Calculations on NiPd3O6 (nickel palladium oxide) (space group Pbam, No. 55) (start: r²SCAN+U) with G0W0 from r2SCAN+U with spin-orbit coupling yield a conduction-band-edge exchange splitting ΔEex (G₀W₀/r²SCAN+U, with SOC) of 0.00 eV.